## FeLaN4Zr2 in Cmcm
r2SCAN results
magnetic moment per formula unit: 0.00 μB

## CoSnO3 in R-3
HSE06 results
remark: other calculations of this phase find no net moment
total magnetic moment per formula unit: 3.0 μB

## SnTe8Ti4 in F-43m
r2SCAN+rVV10 results
total spin moment: 0.00 μB per formula unit

## InCrCl3 in Pm-3m
r2SCAN+U results
net magnetic moment per formula unit: 4.0 μB